Calculated properties

formula	symmetry	functional	remark	result
V₆CuAg₃	Amm2	GGA-PBEsol	doubtful: it relaxed to a cell whose proportions differ from the given one's by over 8%	conventional cell volume (Z = 2) 279.2 Å³
PtBe2	Fm-3m	HSE	-	conventional cell volume (12 atoms) 151.2 Å³
CdZnS2	R3m	Stillinger-Weber (force field)	-	conventional cell volume (hexagonal axes) 265.9 Å³; number of formula units Z 3
LaCd₄	Fmmm	GGA-PBEsol	-	conventional cell volume (20 atoms) 493.0 Å³
Rb₃RuO₄	I-42m	r²SCAN	-	conventional cell volume 342.6 Å³; number of atoms in the cell 16
Mg₅HgSTe₅	Pmm2	MACE-MPA-0 (machine-learned potential)	-	conventional cell volume (Z = 1) 395.2 Å³
potassium tetrabromozincate	P2₁/m	r²SCAN+rVV10	-	conventional cell volume (Z = 2) 447.4 Å³
Re₃Sn	Pm-3n	PET-OMAD-S (machine-learned potential)	-	conventional cell volume (Z = 2) 126.1 Å³
Y₃PdAg₂	C2/m	GGA-PBEsol	-	conventional cell volume (Z = 2) 266.5 Å³
Ba₂Ga₄Al	P2₁/m	r²SCAN	-	conventional cell volume 359.4 Å³; number of formula units Z 2
molybdenum sesquisulfide	P2₁/m	rev-vdW-DF2	-	conventional cell volume (10 atoms) 163.8 Å³
TaNbN₂	P-6	PET-OMAD-S (machine-learned potential)	-	conventional cell volume (12 atoms) 135.5 Å³
Al₃B₄N₅As₂	Imm2	mBEEF	-	conventional cell volume (Z = 2) 273.9 Å³; volume per atom 9.783 Å³
B1 scandium nitride	-	WC	-	conventional cell volume (8 atoms) 89.42 Å³
Y₁₅Ag₁₆SbSe₃₂	P1	HSE	-	conventional cell volume 1606 Å³; number of atoms in the cell 64
HgGe2Sn2Te5	Imm2	r²SCAN	-	conventional cell volume 586.6 Å³; number of atoms in the cell 20
BaZnSi	P4/nmm	r²SCAN	-	conventional cell volume (6 atoms) 154.1 Å³
SrPbHfTiO₆	I-4	SevenNet-0+D3(BJ) (machine-learned potential)	-	conventional cell volume (20 atoms) 259.0 Å³
FeCo₂AlC	P4/mmm	HSE	doubtful: the run may have ended in a false, metastable or unconverged electronic or spin state	conventional cell volume (Z = 1) 53.34 Å³
CdHgZn₂S₄	P3m1	r²SCAN	-	conventional cell volume (8 atoms) 180.0 Å³; volume per atom 22.49 Å³
SrCaPt2Al	Imm2	r²SCAN	-	conventional cell volume (Z = 2) 226.0 Å³; volume per atom 22.60 Å³
MgNb₂O₄	Pbcn	r²SCAN	-	conventional cell volume 312.2 Å³; number of atoms in the cell 28
nickel orthovanadate	R-3m	HSE	-	conventional cell volume (hexagonal axes, Z = 3) 415.0 Å³; volume per atom 10.64 Å³
kagome iron monostannide	-	r²SCAN	-	conventional cell volume (6 atoms) 110.0 Å³